Simulation summary

Calculations on Si2H2Cl4 (P2_1/c) with HSE06+D3 yield a cell volume (Z = 2) of 402.7 Å³.

With r2SCAN, we obtain for NaCdF3 (Pnma) a cell volume of 277.8 Å³ and a number of formula units Z of 4.

With PBEsol, we obtain for B1 scandium monoantimonide a cell volume (8 atoms) of 195.4 Å³.

Calculations on VO2F (Cc) with r2SCAN+U yield a cell volume of 194.4 Å³ and a number of atoms in the cell of 16.

With r2SCAN+rVV10+SOC, we obtain for GaB4As2P2Sb (P1) a cell volume of 150.6 Å³ and a number of atoms in the cell of 10.

With r2SCAN+rVV10, we obtain for LiGdHg30Se8S24 (Cm) a cell volume of 3377 Å³ and a number of atoms in the cell of 128.

Calculations on BaSbO2Cl (Cmcm) with rev-vdW-DF2 yield a cell volume of 416.8 Å³ and a number of atoms in the cell of 20.

With HSE12s, we obtain for BaAg2GeSi (Fmm2) a cell volume (20 atoms) of 452.5 Å³.

With r2SCAN+rVV10, we obtain for Rb3Pa3HfSe8 (R-3m) a cell volume (hexagonal axes, Z = 3) of 1415 Å³.

With PBE, we obtain for Sr2SnTiO6 (P4mm) a cell volume (10 atoms) of 132.1 Å³.

With r2SCAN, we obtain for V2O5 (vanadia) (P4/n) a cell volume of 177.0 Å³, a number of formula units Z of 2 and a volume per atom of 12.64 Å³.

Calculations on TiNbCo2Cu (Ama2) with PBEsol yield a cell volume of 527.9 Å³ and a number of atoms in the cell of 40.